At the r2SCAN+rVV10 level, cubic BaF₂(111)/tetragonal Mo₂N(100) (remark: this method missed its lab check) shows a total (electronic + ionic) out-of-plane dielectric constant of the film of 7.39.